compound  symmetry  case  theory  remark  calculated band gap [eV]  experiment
Cd(NH3)2F2  C2/m  -  HSE  -  5.30  -
CdI3  C2  -  DD-PBE0  -  3.30  -
Li2 O6 Te1 W1  #14  using the r²SCAN-relaxed structure  mBJ  -  4.55  -
Ga1 Pt6 Sn1  #225  under 6 GPa pressure  HSE  -  0.00  -
ordered Cd₀.₅Zn₀.₅O  #115  -  HSE  -  1.47  -
O2 Te1  #60  -  HSE  -  3.75  O2 Te1 (amorphous): optical gap = 3.37 eV
As1 Ba4 O1 P1  #63  -  HSE  -  1.26  -
ZrTi  Pmma  -  r²SCAN  -  0.00  -
Mg2 Rh5 Si2 Zn1  #127  -  r²SCAN  -  0.00  -
C12H9ClN4O6  P21  -  HSE  -  2.87  -
Al3 As4 In3 P2  #156  ε_biax = +1.5% in the (0001) plane  HSE  -  1.32  -
Ca1 O4 Ti2  #63  -  GW (G0W0@HSE06)  -  2.50  -
ordered BaSi₀.₂₅Ge₀.₇₅N₂  #81  -  r²SCAN  -  2.85  -
Ge1 O8 Ti3  #47  -  HSE  -  3.04  -
B2 MgTl  #221  -  r²SCAN  -  0.00  band gap = 0 eV (a metal, no gap)
C1 Si1  #44  under 4 GPa pressure  B3LYP  -  1.76  C1 Si1 (6H, P63mc) at ambient pressure: band gap = 3.05 eV (298 K)
As2 Be1 Ge1  #122  -  HSE  -  1.28  -
LaRhIn2  Cmcm  (001) surface, 11.9 Å film  HSE  -  0.00  -
Cl12 Pb5 Sn1  #12  -  r2SCAN+rVV10  -  2.57  -
Pd2Ge2TeSe  P21  -  HSE12  -  0.00  -
Al5InN5As  Cm  -  r²SCAN  -  2.28  -
Co2 Cu1 La3 O9  #165  -  HSE  -  1.24  -
HgAs2  P-3m1  -  HSE  -  0.38  -
C₉H₁₁N₃S₂  #2  -  HSE  -  3.11  -
C₁₄H₁₁NO₄  #15  -  HSE  -  2.89  -
SmAgUO5  P21/c  -  r²SCAN  4f levels left out  1.24  -
Mo1 Rh2 Si1  #123  -  HSE  -  0.00  -
Cl6 Ga1 Pb1 Tl1  #143  -  r2SCANh  -  4.36  -
Ag16 B8 In8 O1 S31  #1  -  HSE  -  2.01  -
dehydroxylated pyrophyllite (Al2Si4O11)  P-1  -  DD-RSH-CAM  -  9.13  -
Sr2GeTe4  P21/m  -  HSE  -  0.84  -
Bi2 O6 S1  #64  -  N12-SX  -  2.38  -